Computed values

bulk Cu$_9$Ga$_4$ by r²SCAN → volume change vs. the unreacted elements -9.95 %, enthalpy of formation -147 kJ/mol, energy above competing phases -103 kJ/mol
calcium indium phosphide CaIn$_2$P$_2$ (space group R$\bar{3}$m, No. 166) by PBEsol → softest optical mode frequency at q = 0 (negative if unstable) 63.88 1/cm, average linear CTE at 300 K 10.35 ppm/K, in-plane (⊥ c) coefficient of linear thermal expansion at 300 K 9.269 ppm/K, linear thermal expansion coefficient parallel to the c axis at 300 K 12.52 ppm/K, mean Gruneisen parameter ⟨γ⟩ (300 K) 1.154, Cp (300 K) 117.15 J/(mol K)
K2PuPd3H12 (space group R-3m) by r²SCAN → energy above the ground-state hull 45 meV/atom, E$_{coh}$ 2.77 eV atom⁻¹, D(E$_F$) 0.18 per eV per atom, bare linear specific-heat coefficient γ$_b$ 7.7 mJ/(mol K²), ρ 5.23 g/cc, energy of formation including the spin-orbit interaction -0.254 eV atom⁻¹
filled skutterudite NdOs$_4$As$_{12}$ by r²SCAN (remark: 4f levels left out) → energy above the ground-state hull 4 meV/atom, D(E$_F$) 0.51 per eV per atom, bare linear specific-heat coefficient γ$_b$ 20.6 mJ/(mol K²), ρ 9.53 g/cc, energy of formation including the spin-orbit interaction -0.405 eV atom⁻¹; vs observed: Sommerfeld coefficient 124.9 mJ/(mol K²) (single crystal, specific heat)
zirconium vanadium carbide ZrV$_2$C$_2$ (space group R$\bar{3}$m, No. 166), at the lattice parameters of TaV$_2$C$_2$ by PBEsol+DMFT → linear specific heat coefficient γ 6.265 mJ/(mol K²)
calcium iron rhodium oxide Ca$_2$FeRhO$_6$ (space group P$\bar{1}$, No. 2) by r²SCAN → energy above the ground-state hull 55 meV/atom, E$_{coh}$ 5.17 eV atom⁻¹, D(E$_F$) 0.30 per eV per atom, bare linear specific-heat coefficient γ$_b$ 7.0 mJ/(mol K²), ρ 5.01 g/cc
AuSn$_4$ with 2/4 substitution of Au atoms by Ni by r²SCAN → volume change vs. the unreacted elements -3.09 %, enthalpy of formation -0.0900 eV/atom, energy above competing phases 0.019 eV/atom
niobium (Nb) (space group Cccm, No. 66) by PBEsol+DMFT → linear specific heat coefficient γ 2.760 mJ/(mol K²); vs observed: Nb (bcc, Im-3m): Sommerfeld coefficient 7.79 mJ/(mol K²)
K2CoS2 (space group Ibam) by r2SCAN+rVV10 → C$_V$ at 50 K 40.0 J/(mol K), C$_V$ at 100 K 81.0 J/(mol K), C$_V$ at 200 K 109.5 J/(mol K), C$_V$ at 298 K 117.0 J/(mol K), C$_V$ at 600 K 123.0 J/(mol K), C$_V$ at 1000 K 124.0 J/(mol K)
intermetallic VSn$_2$ (space group P6$_2$22, No. 180) by PBEsol+DMFT → linear specific heat coefficient γ 18.153 mJ/(mol K²)
intermetallic Cu$_2$Zn$_3$ (space group P$\bar{3}$m1, No. 164) by r²SCAN → energy above the ground-state hull 85 meV/atom, E$_{coh}$ 2.48 eV atom⁻¹, D(E$_F$) 0.34 per eV per atom, bare linear specific-heat coefficient γ$_b$ 4.00 mJ/(mol K²), ρ 7.59 g/cc
calcium lanthanum gallium oxide CaLaGaO$_4$ (space group Pnma, No. 62) by r²SCAN → vibrational entropy S$_{vib}$ at T = 50 K 9.8 J/(mol K), vibrational entropy S$_{vib}$ at T = 100 K 37.8 J/(mol K), vibrational entropy S$_{vib}$ at T = 200 K 99.4 J/(mol K), vibrational entropy S$_{vib}$ at T = 298 K 151.2 J/(mol K), vibrational entropy S$_{vib}$ at T = 600 K 259.7 J/(mol K), vibrational entropy S$_{vib}$ at T = 1000 K 345.1 J/(mol K)
Zr3Al (space group I4/mmm) by r2SCAN, harmonic → upper-to-lower edge frequency ratio of the lowest phonon band gap (r2SCAN, 1 if no gap) 1.04, r2SCAN zero-point vibrational energy 30.7 meV/atom, vib. entropy (298 K, r2SCAN) 132.8 J/(mol K)
intermetallic ZrTaRu$_2$ (space group Fm$\bar{3}$m, No. 225) by PBEsol+DMFT → linear specific heat coefficient γ 9.248 mJ/(mol K²)
Y$_6$SnGe$_2$Se$_3$ (space group C2/m, No. 12) by r2SCAN+rVV10 → energy above the ground-state hull 46 meV/atom, E$_{coh}$ 5.39 eV atom⁻¹, D(E$_F$) 0.17 per eV per atom, bare linear specific-heat coefficient γ$_b$ 4.7 mJ/(mol K²), ρ 5.60 g/cc, energy of formation including the spin-orbit interaction -1.579 eV atom⁻¹
intermetallic HfVAu$_4$ (space group P4/mmm, No. 123) by r²SCAN → energy above the ground-state hull 8 meV/atom, E$_{coh}$ 4.50 eV atom⁻¹, D(E$_F$) 0.37 per eV per atom, bare linear specific-heat coefficient γ$_b$ 5.22 mJ/(mol K²), ρ 15.99 g/cc, energy of formation including the spin-orbit interaction -0.410 eV atom⁻¹
KSr2Ta3O9 (space group P-3m1) by r2SCAN, harmonic → upper-to-lower edge frequency ratio of the lowest phonon band gap (r2SCAN, 1 if no gap) 1.26, r2SCAN zero-point vibrational energy 58.4 meV/atom, vib. entropy (298 K, r2SCAN) 342 J/(mol K)
clinopyroxene NaCrGe$_2$O$_6$ by r2SCAN+U → C$_V$ at 50 K 22 J/(mol K), C$_V$ at 100 K 72 J/(mol K), C$_V$ at 200 K 143 J/(mol K), C$_V$ at 298 K 182 J/(mol K), C$_V$ at 600 K 226 J/(mol K), C$_V$ at 1000 K 240 J/(mol K)
sodium zirconium sulfide NaZrS$_2$ (space group R$\bar{3}$m, No. 166) by r²SCAN → energy above the ground-state hull 9 meV/atom, E$_{coh}$ 4.91 eV atom⁻¹, D(E$_F$) 0.37 per eV per atom, bare linear specific-heat coefficient γ$_b$ 3.52 mJ/(mol K²), ρ 3.74 g/cc
gadolinium copper sulfide GdCuS$_2$ (space group P2$_1$/c, No. 14) by r²SCAN → vibrational entropy S$_{vib}$ at T = 50 K 15.2 J/(mol K), vibrational entropy S$_{vib}$ at T = 100 K 46.0 J/(mol K), vibrational entropy S$_{vib}$ at T = 200 K 97.6 J/(mol K), vibrational entropy S$_{vib}$ at T = 298 K 133.2 J/(mol K), vibrational entropy S$_{vib}$ at T = 600 K 200.4 J/(mol K), vibrational entropy S$_{vib}$ at T = 1000 K 250.8 J/(mol K)
MgCo2O4 (space group Pnma) by r2SCAN, quasi-harmonic to first order, at constant pressure, with the electrons' part, if any → constant-pressure heat capacity C$_p$ at 300 K computed with the r2SCAN functional 123.2 J/(mol K)
yttrium nickel germanide Y$_2$NiGe$_3$ (space group P6/mmm, No. 191) by PBEsol+DMFT → linear specific heat coefficient γ 5.640 mJ/(mol K²)
calcium beryllium phosphide CaBe$_2$P$_2$ (space group P$\bar{3}$m1, No. 164) by r²SCAN → vibrational entropy S$_{vib}$ at T = 50 K 2.5 J/(mol K), vibrational entropy S$_{vib}$ at T = 100 K 16.5 J/(mol K), vibrational entropy S$_{vib}$ at T = 200 K 57.5 J/(mol K), vibrational entropy S$_{vib}$ at T = 298 K 94.0 J/(mol K), vibrational entropy S$_{vib}$ at T = 600 K 171.5 J/(mol K), vibrational entropy S$_{vib}$ at T = 1000 K 233.0 J/(mol K)
thorium diantimonide (ThSb$_2$) (space group P4/nmm, No. 129) by r2SCAN+rVV10 → energy above the ground-state hull 0.0 meV/atom, E$_{coh}$ 4.91 eV atom⁻¹, D(E$_F$) 0.34 per eV per atom, bare linear specific-heat coefficient γ$_b$ 2.37 mJ/(mol K²), ρ 8.93 g/cc, energy of formation including the spin-orbit interaction -0.940 eV atom⁻¹
intermetallic MnCoRh$_6$ (space group P4/mmm, No. 123) by r²SCAN → energy above the ground-state hull 29 meV/atom, E$_{coh}$ 5.17 eV atom⁻¹, D(E$_F$) 1.07 per eV per atom, bare linear specific-heat coefficient γ$_b$ 20.16 mJ/(mol K²), ρ 11.3 g/cc
La2Au6Ga3 (space group R-3c) by r²SCAN → energy above the ground-state hull 6 meV/atom, E$_{coh}$ 4.03 eV atom⁻¹, D(E$_F$) 0.51 per eV per atom, bare linear specific-heat coefficient γ$_b$ 13.2 mJ/(mol K²), ρ 12.37 g/cc, energy of formation including the spin-orbit interaction -0.696 eV atom⁻¹
Al$_{0.65}$Si$_{0.35}$O$_{1.26}$N$_{0.277}$ glass by r2SCAN+rVV10 (remark: a learned potential made the glass) → phonon contribution to the entropy at 300 K 1.54 k_B per atom, vibrational zero-point energy 97.1 meV/atom
intermetallic Cs$_2$Hg$_5$ (space group C2/m, No. 12) by r²SCAN → energy above the ground-state hull 7 meV/atom, E$_{coh}$ 0.79 eV atom⁻¹, D(E$_F$) 0.42 per eV per atom, bare linear specific-heat coefficient γ$_b$ 6.93 mJ/(mol K²), ρ 8.13 g/cc, energy of formation including the spin-orbit interaction -0.272 eV atom⁻¹
intermetallic RhPd$_3$Sn$_2$ (space group Pmc2$_1$, No. 26) by r²SCAN → energy above the ground-state hull 2 meV/atom, E$_{coh}$ 4.54 eV atom⁻¹, D(E$_F$) 0.25 per eV per atom, bare linear specific-heat coefficient γ$_b$ 3.60 mJ/(mol K²), ρ 11.03 g/cc, energy of formation including the spin-orbit interaction -0.487 eV atom⁻¹
chromium nickel antimonide CrNiSb$_2$ (space group P$\bar{3}$m1, No. 164) by r²SCAN → energy above the ground-state hull 44 meV/atom, E$_{coh}$ 3.46 eV atom⁻¹, D(E$_F$) 0.45 per eV per atom, bare linear specific-heat coefficient γ$_b$ 4.20 mJ/(mol K²), ρ 7.65 g/cc, energy of formation including the spin-orbit interaction -0.154 eV atom⁻¹
Rh3Zn2Si2 (space group R-3m) by r²SCAN → energy above the ground-state hull 72 meV/atom, E$_{coh}$ 4.70 eV atom⁻¹, D(E$_F$) 0.45 per eV per atom, bare linear specific-heat coefficient γ$_b$ 7.42 mJ/(mol K²), ρ 8.37 g/cc
amorphous Zn58Ga24Mg18 oxide by r2SCAN+rVV10 (remark: a learned potential made the glass) → phonon contribution to the entropy at 300 K 2.56 k_B per atom, vibrational zero-point energy 63.5 meV/atom